DFT results

[Boltzmann equation in PET-MAD, on a structure that the potential relaxed and DFT didn't] rhombohedral MgHf6TiCo6NiSb8 (R3m), temperature: 300: relative weight of the Wigner coherence term in κ_lat at room temperature (BTE with an ML interatomic potential) = 5.53 %, fractional four-phonon scattering rate Γ4/Γ_tot of heat-carrying phonons at room temperature from the Boltzmann transport equation (BTE) using an ML interatomic potential = 4.7 %, phonon mean free path at 50% cumulative lattice thermal conductivity at room temperature (BTE, machine-learning potential) = 37.8 nm, MLIP lattice thermal conductivity in the a direction at room temperature from the phonon BTE = 6.35 W/m-K, MLIP-based phonon thermal conductivity in the b direction at room temperature from Boltzmann transport theory = 6.35 W/m-K, c-axis phonon thermal conductivity κph at room temperature (Boltzmann transport equation, MLFF) = 1.83 W/m-K
[r2SCAN] monoclinic La2PdZn (P2_1/m): average La Bader charge = 1.24 e, average Pd Bader charge = -1.56 e, average Zn Bader charge = -0.92 e
[r2SCAN] tetragonal Y3Pt2Zn (P4/mmm): optical reflectivity R at 450 nm = 34 %, optical reflectivity R at 550 nm = 50 %, optical reflectivity R at 633 nm = 55 %, optical reflectivity R at 650 nm = 56 %
[r2SCAN] La2Ni2Cu3 (C2/m): L* value = 79, colour parameter a* = -1, CIELAB b* = 1, CIELAB chroma C* = 1
[r2SCAN] orthorhombic Er2Al(012) slab (Pnma) (remark: perhaps lowered by a distortion): surface energy γ = 1.3 J/m^2
[r²SCAN shifted to the HSE06 gap] Na3PdIn2O6 (C2/m): calculated absorption onset relative to the band gap = 0.12 eV, direct optical absorption onset E_onset at 10 μm⁻¹ = 2.63 eV, linear absorption coefficient (direct transitions, 589 nm) = 0.00 per μm, ideal solar cell efficiency for a 0.5 μm thick absorber with direct absorption only = 9.0 %
[HSE06] LiBePO4 (R3): calculated minimum direct energy gap = 8.40 eV, calculated band gap including spin-orbit coupling = 8.30 eV
[r²SCAN+rVV10] Cmc2_1 Sr2Nb2O7(010) on P-4m2 AlInP2(100) [zincblende (110)]: W_sep = 1.25 J/m^2, minimum atom–atom distance between film and substrate = 1.88 angstrom, interface dipole potential = -2.02 eV